Computed values

At the r2SCAN level, Cu3FeS4 (space group #121) shows a total magnetic moment of 3.03 μB/formula unit.
According to r2SCAN, CuInSnSe4 (space group Imma) has a total magnetic moment of 0.00 μB/formula unit.
According to r2SCAN+U+rVV10, Rb3Mn2I2Cl5 (space group #139) has a total magnetic moment of 0.00 μB/formula unit.
According to r2SCAN+rVV10, corundum-type V2O3 (space group #167) (remark: other calculations of this phase find no net moment) has a total magnetic moment of 4.0 μB/formula unit.